Simulation summary

With DFT (r2SCAN), we obtain for NaLa2TaO6 (space group P21/c) a unit cell volume (Z = 2) of 277.6 Å³.
Calculations on Hf2S (space group P63/mmc) with DFT (r2SCAN) yield a unit-cell volume of 116.3 Å³, a number of formula units Z of 2 and a volume per atom of 19.38 Å³.
With r2SCAN+rVV10, we obtain for C8H6ClNO (space group P21/c, no. 14) a volume of the conventional unit cell (68 atoms) of 705.8 Å³.
Calculations on NbPdZn2 (space group P4/mmm) with hybrid DFT (HSE06) yield a cell volume (4 atoms) of 60.34 Å³ and a volume per atom of 15.08 Å³.